DFT results

formula & symmetry & system & theory & frequency below which phonons contribute 50% of κ_L [1/cm] & frequency below which phonons contribute 90% of κ_L [1/cm] \\
\hline
GdCrTeO6 & P-31c & at 600 K & r2SCAN+U & 72 & 306 \\
rhombohedral RbZn₂BO₃Cl₂ & R32 & at 300 K & r2SCAN meta-GGA & 52 & 166 \\
YAsO3 & R3m & at 600 K & r2SCAN meta-GGA & 47 & 112 \\
monoclinic InBiS & C2/m & at 300 K & r2SCAN+rVV10 & 28 & 85 \\
tetragonal ordered BeGe₀.₅Si₀.₅P₂ & I4̄ & at 600 K & r2SCAN meta-GGA & 70 & 177 \\
GdB3O6 & C2/c & at 300 K & r2SCAN meta-GGA & 95 & 654 \\
rhombohedral HoNaS₂ & R3̄m & at 600 K & r2SCAN meta-GGA & 67 & 124 \\
scheelite-type calcium chromate(VI) & - & at 600 K & r2SCAN meta-GGA & 94 & 414 \\
triclinic BaBiO₅As & P1̄ & at 300 K & r2SCAN meta-GGA & 34 & 166 \\
hexagonal Al₃Ir & P6₃/mmc & at 600 K & r2SCAN meta-GGA & 80 & 190 \\
orthorhombic Co₂TeO₃F₂ & Pnma & at 300 K & r2SCAN+U & 54 & 173 \\
monoclinic VMgBiO₅ & P2₁/c & at 300 K & r2SCAN meta-GGA & 39 & 146 \\
monoclinic WSrN₃ & C2/m & at 600 K & r2SCAN meta-GGA & 62 & 182 \\
rhombohedral ErNaSe₂ & R3̄m & at 600 K & r2SCAN meta-GGA & 63 & 133 \\
orthorhombic PbCdK₂ & Cmcm & at 300 K & r2SCAN meta-GGA & 21 & 80 \\
trigonal ZrRb₂As₂S₆ & P3̄ & at 300 K & r2SCAN+rVV10 & 35 & 107 \\